CsI4 (space group P2_1/c)
functional: PET-MAD-S 1.6 (machine-learned potential)
conventional cell volume (20 atoms): 970.7 Å³

Ti2FeAl3 (space group P6_3/mmc)
functional: DFT-r2SCAN
conventional cell volume: 180.5 Å³
number of atoms in the cell: 12
volume per atom: 15.04 Å³

BaCo2O4 (space group Cmc2_1)
functional: DFT-r2SCAN
conventional cell volume (Z = 8): 840.0 Å³
volume per atom: 15.00 Å³

half-Heusler TiCoAs
functional: DFT (LDA)
conventional cell volume (Z = 4): 165.8 Å³

orthorhombic perovskite SRO
functional: PET-OMat-S (machine-learned potential)
conventional cell volume: 248.8 Å³
number of formula units Z: 4

2H-tungsten diselenide (space group P6_3/mmc)
functional: GFN1-xTB (tight binding)
conventional cell volume (6 atoms): 113.1 Å³

Cu4Mg7PtAl4Se16 (space group P-4)
functional: DFT-r2SCAN
conventional cell volume (32 atoms): 759.0 Å³

Pb2MnBr6 (space group C2/m)
functional: r2SCAN+U+rVV10
conventional cell volume: 536.6 Å³
number of formula units Z: 2

rock-salt tantalum monocarbide
functional: AM05
conventional cell volume (8 atoms): 87.36 Å³
volume per atom: 10.92 Å³

InGaTe3 (space group R32)
functional: DFT-PBE
conventional cell volume (hexagonal axes): 929.2 Å³
number of formula units Z: 6
volume per atom: 30.97 Å³

V2CuC (space group R-3m)
functional: PET-OMat-S (machine-learned potential)
conventional cell volume (hexagonal axes): 138.8 Å³
number of atoms in the cell: 12

Zr6WSb2 (space group P-62m)
functional: DFT-PBEsol
conventional cell volume (Z = 1): 192.8 Å³

TaNiGe (space group P-62m)
functional: SevenNet-0 (machine-learned potential)
conventional cell volume: 129.6 Å³
number of formula units Z: 3

Y3CuIn2Al3 (space group P-62m)
functional: SCAN
conventional cell volume: 193.4 Å³
number of atoms in the cell: 9

MnAl2SnO6 (space group R3)
functional: rigid-ion Morse (force field)
conventional cell volume (hexagonal axes): 300.6 Å³
number of atoms in the cell: 30

gadolinium oxyselenide (space group P-3m1)
functional: SevenNet-l3i5 (machine-learned potential)
conventional cell volume: 91.51 Å³
number of formula units Z: 1
volume per atom: 18.30 Å³